Computed values

r²SCAN+rVV10 run on Ag2BiAsTe4 (P2/m) finished: electronic density of states at the Fermi level N(E_F) = 0.18 per eV per atom
r²SCAN+rVV10 run on Zr2TiSe6 (C2/m), (20-1) surface, ending in 3 Se over Zr2Ti finished: surface energy γ = 0.17 J/m2
r²SCAN+U and HSE06 run on orthorhombic Mg3Mn2O8 (Cmce, #64) finished: static dielectric constant = 10.4
r²SCAN+rVV10 run on rhombohedral ZrTe2 (R-3m, #166) finished: bulk elastic modulus = 25 GPa